Calculated properties

formula	space group	theory	result
Ca₃Ni₇Pt₂	R-3m	r²SCAN	unit cell volume (hexagonal axes) 546.5 Å³; number of formula units Z 3; volume per atom 15.18 Å³
Nb₂HfC	P6₃/mmc	r²SCAN	unit cell volume (Z = 2) 129.2 Å³; volume per atom 16.15 Å³
bytízite (Cu₃SbSe₃)	-	HSE	unit cell volume (Z = 4) 594.2 Å³
HfH₂Se₂	C2/m	rVV10	unit-cell volume (10 atoms) 211.7 Å³
Pt₂B	P6₃/mmc	PET-OMat-S (machine-learned potential)	unit cell volume 78.13 Å³; number of formula units Z 2
LiCu₂SbS₄	I-4	HSE12s	unit-cell volume (Z = 2) 324.8 Å³; volume per atom 20.30 Å³
In₄SbPBi₂	I-4	LDA	unit cell volume (16 atoms) 520.5 Å³
Pb₆ZnSe₇	R-3m	PET-OMAD-S (machine-learned potential)	volume of the conventional unit cell (hexagonal axes, 42 atoms) 1125 Å³
Mg2ZrCu	I4/mmm	r²SCAN	unit cell volume (16 atoms) 306.2 Å³
Mg₂Cd₂S₃Se	C2	HSE	volume of the unit cell 796.4 Å³; number of atoms in the cell 32; volume per atom 24.89 Å³
W₃ZrS₆Te₂	Imm2	rVV10	unit cell volume (Z = 2) 519.7 Å³; volume per atom 21.65 Å³
MgNiTi₂O₆	R3	SevenNet-l3i5+D3(BJ) (machine-learned potential)	unit cell volume (hexagonal axes) 307.4 Å³; number of atoms in the cell 30
TaNi12Ge3	P4/mmm	r²SCAN	conventional cell volume (Z = 1) 180.6 Å³
Pt3Pb4Bi	P63/mmc	r²SCAN	cell volume 398.9 Å³; number of atoms in the cell 16
stannite Cu2CdSnS4	I-42m	SevenNet-0 (machine-learned potential)	conventional cell volume 348.2 Å³; number of atoms in the cell 16
CrWO4	C2/m	r²SCAN	volume of the conventional unit cell 250.6 Å³; number of atoms in the cell 24
P₂TaNbO₈	I-4m2	MACE-MPA-0 (machine-learned potential)	unit cell volume 267.8 Å³; number of atoms in the cell 24; volume per atom 11.16 Å³
NaB15	Imma	r²SCAN	conventional cell volume 505.0 Å³; number of atoms in the cell 64; volume per atom 7.890 Å³
Sr₂SmAlO₅	Fmmm	HSE	volume of the unit cell (72 atoms) 987.1 Å³
CdAl₄As₄Se	R3m	GGA-PBEsol	volume of the unit cell (hexagonal axes, 30 atoms) 711.3 Å³; volume per atom 23.71 Å³
Hf₂Ti₂N	Cmmm	SG4	unit-cell volume 162.0 Å³; number of atoms in the cell 10; volume per atom 16.20 Å³
Ca₈Mg₅Fe₂Si₁₆O₄₈	C2	r2SCAN+U	volume of the conventional unit cell (Z = 2) 1760 Å³
AuSF	C2/m	rVV10	unit-cell volume (12 atoms) 229.0 Å³
alpha-CdSO₄	-	rev-vdW-DF2	unit-cell volume (12 atoms) 148.3 Å³